Calculated properties

r2SCAN meta-GGA run on Ca2NiPd4As3 (space group P-4m2) finished: Pd–As nearest-neighbor distance = 2.42 angstrom, Ni–Pd nearest-neighbor distance = 2.47 angstrom, Ca–As nearest-neighbor distance = 3.24 angstrom
r2SCAN meta-GGA run on Na4Ga3Ge3O12Cl (space group P-43n) finished: C11 = 75.6 GPa, C12 = 46.8 GPa, C44 = 26.5 GPa
r²SCAN, against HSE06's band edges run on Wadsley–Roth Nb9VO25, substitutional bismuth impurity at the vanadium site finished: donor CTL below the CB minimum = 2.20 eV, acceptor transition level relative to the valence band maximum = 2.27 eV, trap depth of the deepest defect level, relative to the nearest band edge = 1.31 eV
HSE06 hybrid DFT run on brizziite (NaSbO3) finished: calculated bandgap energy = 4.69 eV; vs observed: band gap 3.6 eV (ilmenite)